Computed values

rhombohedral As1 O3 Y1 (R3m) was studied in DFT-r2SCAN, where its unit cell volume (hexagonal axes, Z = 3) equals 260.5 Å³.

Within DFT-HSE06, orthorhombic Mg1 O2 Zn1 (Pmc2<sub>1</sub>) is found to have a unit cell volume (8 atoms) of 94.96 Å³.

Within DFT (LDA), tetragonal Al1 Ca1 Si1 Zn2 (I-4m2) is found to have a cell volume of 172.6 Å³ and a number of atoms in the cell of 10.

monoclinic As1 Ge3 Li1 Te5 (Cm) was studied in optB86b-vdW, where its volume of the conventional unit cell (20 atoms) equals 527.6 Å³.

Within DFT-PBEsol, LaHgGa (P63/mmc) is found to have a cell volume V (Z = 2) of 146.3 Å³ and a volume per atom of 24.38 Å³.

Within r²SCAN+rVV10, AuSnO(BO3) (P-1) is found to have a conventional cell volume (Z = 2) of 175.7 Å³.

Within SOGGA, InVSe2 (P-6m2) is found to have a unit cell volume (4 atoms) of 81.44 Å³ and a volume per atom of 20.36 Å³.

triclinic Ag1 Al2 Cu1 S2 Se2 (P1) was studied in DFT-r2SCAN, where its cell volume V equals 170.6 Å³ and its number of atoms in the cell equals 8.

orthorhombic Ca6 In3 Ni1 Pd2 (Cmmm) was studied in DFT-r2SCAN, where its unit cell volume equals 587.9 Å³, its number of formula units Z equals 2 and its volume per atom equals 24.49 Å³.

Within r²SCAN+rVV10, triclinic NH<sub>4</sub>(C<sub>2</sub>HO<sub>4</sub>)(C<sub>2</sub>H<sub>2</sub>O<sub>4</sub>)·2H<sub>2</sub>O (P-1) is found to have a volume of the conventional unit cell (52 atoms) of 434.2 Å³ and a volume per atom of 8.350 Å³.

Within rigid-ion Morse (force field), Ca2TiSnO6 (I4/m) is found to have a unit cell volume of 238.0 Å³, a number of formula units Z of 2 and a volume per atom of 11.90 Å³.

Within DFT-PBE, rock-salt CrN (Fm-3m) (remark: not the ground state; doubtful) is found to have a unit cell volume of 71.34 Å³ and a number of formula units Z of 4.

Within PBE+D3(BJ), orthorhombic As1 B4 N3 (Pmm2) is found to have a unit cell volume of 86.97 Å³ and a number of formula units Z of 1.

Within PET-MAD-S 1.6 (machine-learned potential), tetragonal Al7 N5 P2 (I-4m2) is found to have a unit cell volume (28 atoms) of 357.5 Å³.

cubic Mo1 V4 Zr1 (F-43m) was studied in DFT-r2SCAN, where its unit cell volume equals 365.7 Å³, its number of atoms in the cell equals 24 and its volume per atom equals 15.24 Å³.

wittichenite BiCu<sub>3</sub>S<sub>3</sub> was studied in r²SCAN+rVV10, where its cell volume equals 520.5 Å³ and its number of formula units Z equals 4.